DFT results

Compound; Symmetry; Method; Calculated derivative of the smallest direct gap with respect to ln V [eV]; Bulk modulus B [GPa]
SrLaAl3O7; Cmm2; r²SCAN; -3.43; 118
RhAsS4; C2/m; r2SCAN+rVV10; 3.62; 31.4
SrBr2; P4/n; r2SCAN+rVV10; -1.28; 27.1
Pt2SnS6; C2/m; r2SCAN+rVV10; 2.53; 31.9
C6H7N3OS; P-1; r2SCAN+rVV10; 0.88; 13.9